Computed values

Ga3PAsSb (Cm, #8)
functional: PBEsol
volume of the conventional unit cell: 282.3 Å³
number of atoms in the cell: 12
volume per atom: 23.53 Å³

Cs3SO4H (P-43m, #215)
functional: PBEsol
cell volume: 208.3 Å³
number of atoms in the cell: 9